First-principles data

r2SCAN gives InYb in Pm-3m a magnetic moment of 0.00 μB/atom. PBEsol gives zinc-blende gallium antimonide in F-43m (-2.4% biaxial strain in the (001) plane) (remark: doubtful: the gap is so narrow that the bands may be crossed or inverted) a computed smallest direct gap of 0.088 eV. In the lab, unstrained GaSb (F-43m) shows a band gap of 0.67 eV (298 K). LDA predicts that Os6Sc2C in Fm-3m has a magnetic moment of 0.00 μB/atom. r2SCAN, of the electrons alone, at long wavelengths gives SnMgNa2S4 in I-42m a refractive index of 1.928 and a birefringence of 0.101. r2SCAN predicts that PaBiO4 in P4/mmm has a density of 10.21 g/cm³ and a cohesive energy of 6.16 eV/atom. HSE06 gives LiNaF2 in Fd-3m a computed least direct gap of 9.60 eV. PBE predicts that VTa4B4 in Cmmm has a density of 13.03 g/cm³, an energy above competing phases of 39 meV/atom, a cohesive energy of 7.74 eV/atom and a states at Fermi level of 0.26 per eV per atom. r2SCAN predicts that Y2LaC4S in Immm has a bulk modulus of 108 GPa.